hcp Y in P63/mmc was studied in r2SCAN meta-GGA, where its cell volume equals 66.89 Å³, its number of atoms in the cell equals 2 and its volume per atom equals 33.45 Å³.

Within r²SCAN+U, NiAgF₆ in P1̄ is found to have a cell volume (Z = 1) of 96.80 Å³ and a volume per atom of 12.10 Å³.

Within r2SCAN meta-GGA, Sn₂AlCu in C2 is found to have a cell volume (Z = 40) of 3896 Å³.

Within DFT (PBE), MgCo2Sn in Fm-3m is found to have a cell volume (16 atoms) of 228.5 Å³ and a volume per atom of 14.28 Å³.